Computed values

Calculations on Mg6SnO8 (space group Fm-3m) with MACE-MPA-0 (machine-learned potential) yield a formation energy from the elements of -2.57 eV atom⁻¹.
With r2SCAN+rVV10, we obtain for A7 P a K0 of 68 GPa. In experiments on it, the bulk modulus is 46 GPa (rhombohedral, powder, high-pressure phase, extrapolated to zero pressure, diamond anvil XRD).
Calculations on Mn(AsF6)2 (space group P-1) with r2SCAN+U+rVV10 yield an energy cost of exfoliation per unit area (ΔE_exf) of 14.8 meV/Å^2, an energy cost per atom of exfoliating a layer of 23 meV atom⁻¹, a monolayer ionization energy of 9.46 eV, a monolayer electron affinity of 5.09 eV and a layer thickness between outermost atomic planes of 6.96 Å.
Calculations on nordenskiöldine (CaSn(BO3)2) with HSE06 yield a calculated Eg of 5.91 eV.
Calculations on niobium incorporated on the gallium site (NbGa) in a-O60Ga40 with HSE06 (remark: this method failed its lab check; a learned potential made the glass; often metastable) yield a CTL standard deviation across sites, (+1/0), relative to E_VBM of 0.41 eV, a CTL standard deviation across sites, (0/-1), relative to E_VBM of 0.24 eV and a CTL standard deviation across sites, (+1/-1), relative to E_VBM of 0.21 eV.
With r2SCAN+rVV10, we obtain for CsCd2Cl5 (space group Cmcm) an electron effective mass along the c axis of 0.42 mₑ, a conduction-band effective mass along a of 0.45 mₑ and an effective electron mass in the b direction of 0.59 mₑ.
Calculations on CuGe2Te4 (space group P-42m) with r2SCAN+rVV10 yield an unsigned quadrupole coupling constant (QCC) of Ge of 2.67 MHz, a highest NQR transition frequency for Ge of 0.442 MHz, a Vzz at the Te nucleus of -47.0 ×10²¹ V/m² and an EFG asymmetry parameter η at the Te site of 0.36.
With r2SCAN+U, we obtain for Ca2SnVO6 (space group P2_1/c) (600 K) a lattice heat conductivity of 3.4 W/mK, an isotopically pure lattice thermal conductivity of 3.4 W/mK, a lattice thermal conductivity κL for 100 nm grains of 2.9 W/mK, a lattice contribution to the thermal diffusivity of 1.0 mm²/s, a CV of 3.34 MJ/(m³ K) and a heat-capacity-weighted anharmonic phonon linewidth as a percentage of frequency of 4.6.
With PBEsol+DMFT, we obtain for Ba2CrNbO6 (space group Fm-3m) (+1.6% [111] uniaxial strain, lateral dimensions fixed) (remark: not the ground state) a largest lasting magnetic moment of any d shell in the paramagnetic regime of 2.895 μB and a largest instantaneous d-shell moment m_inst of 3.052 μB.
Calculations on a-Ge29As34Se37 (at.%) with r²SCAN (remark: a learned potential made the glass) yield an εs of 14.337.
Calculations on the U2RhIn8 (001) surface (space group P4/mmm) (terminated by UIn over 2 In) with r²SCAN yield a WF of 3.36 eV.
With HSE06, we obtain for KP3O8 (space group C2/m) an energy at which optical absorption first reaches 10 per micrometre of 8.941 eV, a R(589 nm) of 4.673 %, a real part of the complex refractive index at 589 nm of 1.552, an extinction coefficient at 589 nm of 0.000, a real part of the complex refractive index at 193 nm of 1.659 and an extinction coefficient at 193 nm of 0.000.
With DD-RSH-CAM with spin-orbit coupling, we obtain for ilmenite-type MgGeO3 (space group R-3) a calculated difference between the lowest direct and fundamental band gaps (E_dir − Eg) in DD-RSH-CAM of 0.11 eV.
Calculations on Pt2AuIn (space group P4/mmm) with r²SCAN yield a nearest-neighbour bond length d(Pt–Au) of 2.85 Å and a nearest-neighbour bond length d(Pt–In) of 2.85 Å.
With HSE06, we obtain for RbAmGeS4 (space group P21) a calculated Eg of 2.03 eV.
Calculations on AuSc5Se4 (space group I4/m) with r²SCAN yield a stiffness coefficient c16 of -18.4 GPa.